Formula & Space group & Theory & Result \\
\hline
tin sesquisulfide & P2$_{1}$/m, monoclinic & rVV10 & cell volume (10 atoms) 249.1 Å³; volume per atom 24.91 Å³ \\
Cs$_{3}$AuSe & P6$_{3}$/mmc, hexagonal & PET-OMAD-S (machine-learned potential) & cell volume (Z = 2) 526.9 Å³ \\
NbMo & Pm$\bar{3}$m, cubic & PET-OMAD-S (machine-learned potential) & conventional cell volume 32.58 Å³; number of formula units Z 1; volume per atom 16.29 Å³ \\
KLiF$_{2}$ & P4/mmm, tetragonal & DFT (PBEsol) & unit-cell volume (4 atoms) 59.36 Å³ \\
K$_{3}$MgZn$_{2}$As$_{3}$O$_{12}$ & C2, monoclinic & DFT (r2SCAN) & volume of the conventional unit cell 726.4 Å³; number of atoms in the cell 42 \\
Mn$_{2}$FeAl$_{3}$ & P4/mmm, tetragonal & DFT (PBEsol) & unit-cell volume (Z = 1) 72.84 Å³ \\
NaIBr$_{2}$ & R$\bar{3}$m, rhombohedral & DFT-LDA & unit-cell volume (hexagonal axes, Z = 3) 405.9 Å³; volume per atom 33.82 Å³ \\
TaNb$_{2}$W$_{3}$C$_{3}$ & P3m1, trigonal & DFT (PBEsol) & unit cell volume (9 atoms) 116.9 Å³ \\
HfZr$_{2}$N & Immm, orthorhombic & hybrid DFT (HSE06) & cell volume (8 atoms) 144.1 Å³ \\
In3Mo4N8 & P63/mmc & DFT (r2SCAN) & cell volume V (Z = 2) 352.2 Å³ \\
Ta$_{2}$Co$_{2}$Ag & P4/mbm, tetragonal & vdW-DF3-opt2 & cell volume (10 atoms) 144.7 Å³ \\
CuInSn & P2$_{1}$/m, monoclinic & r²SCAN+SOC & volume of the unit cell 129.6 Å³; number of formula units Z 2 \\
La$_{2}$FeTiO$_{6}$ & Fm$\bar{3}$m, cubic & DFT (r2SCAN) & unit cell volume 484.8 Å³; number of formula units Z 4 \\
MoCo$_{8}$ & I4/mmm, tetragonal & MACE-MPA-0 (machine-learned potential) & unit cell volume 202.4 Å³; number of atoms in the cell 18 \\
Ba2NdAlO5 & P21 & hybrid DFT (HSE06) & volume of the unit cell (18 atoms) 304.0 Å³ \\
In2AlGaO6 & R3 & MACE-MPA-0 (machine-learned potential) & conventional cell volume (hexagonal axes, 30 atoms) 335.5 Å³; volume per atom 11.18 Å³ \\
MgCd$_{5}$S$_{3}$Se$_{3}$ & P3m1, trigonal & PET-MAD-S 1.6+D3(BJ) (machine-learned potential) & volume of the conventional unit cell (12 atoms) 313.8 Å³ \\
PbC$_{2}$N$_{2}$S$_{2}$ & C2/c, monoclinic & DFT (PBEsol) & cell volume V 512.7 Å³; number of atoms in the cell 28; volume per atom 18.31 Å³ \\
fluorite-type AuGa$_{2}$ & - & DFT (PBEsol) & conventional cell volume 225.0 Å³; number of atoms in the cell 12 \\
Ba$_{2}$ZrTiO$_{6}$ & Fm$\bar{3}$m, cubic & DFT (r2SCAN) & volume of the conventional unit cell (40 atoms) 549.5 Å³; volume per atom 13.74 Å³ \\
TlPt$_{2}$S$_{3}$ & P$\bar{3}$m1, trigonal & r²SCAN+rVV10 & unit cell volume (Z = 2) 255.5 Å³ \\
SnGe$_{3}$S$_{5}$Se$_{3}$ & Cm, monoclinic & SevenNet-l3i5 (machine-learned potential) & conventional cell volume 546.5 Å³; number of atoms in the cell 24; volume per atom 22.77 Å³ \\
K$_{2}$Si$_{2}$S$_{5}$ & C2/c, monoclinic & r²SCAN+rVV10 & cell volume V (Z = 8) 1827 Å³; volume per atom 25.38 Å³ \\
GeSn$_{2}$Si & Cm, monoclinic & MACE-MPA-0 (machine-learned potential) & unit cell volume (16 atoms) 479.0 Å³; volume per atom 29.94 Å³ \\
Cs$_{3}$NbSn$_{5}$ & Cmcm, orthorhombic & DFT (r2SCAN) & unit cell volume 1492 Å³; number of atoms in the cell 36; volume per atom 41.45 Å³ \\
lithium metaphosphate & Ama2, orthorhombic & r²SCAN+rVV10 & cell volume 274.6 Å³; number of formula units Z 4; volume per atom 13.73 Å³ \\
GdLa$_{2}$O$_{4}$Cl & P4/mmm, tetragonal & HSE12s & volume of the conventional unit cell 149.0 Å³; number of formula units Z 1 \\
rock-salt CrN & Fm-3m & PET-OMATPES (a learned potential that was trained on r²SCAN), at its own relaxed structure and not DFT's & unit cell volume 73.36 Å³; number of formula units Z 4; volume per atom 9.170 Å³ \\
AsP$_{3}$ & R3, rhombohedral & PET-OMAD-S (machine-learned potential) & conventional cell volume (hexagonal axes) 226.3 Å³; number of formula units Z 3 \\
In2Ga3As2Sb3 & R3m & r²SCAN0 & unit cell volume (hexagonal axes, 30 atoms) 846.1 Å³ \\
Na$_{5}$AmO$_{6}$ & C2/m, monoclinic & DFT (r2SCAN) & unit cell volume (Z = 2) 302.6 Å³ \\
K$_{2}$LiIrO$_{6}$ & Fm$\bar{3}$m, cubic & DFT (r2SCAN) & cell volume V 508.8 Å³; number of atoms in the cell 40 \\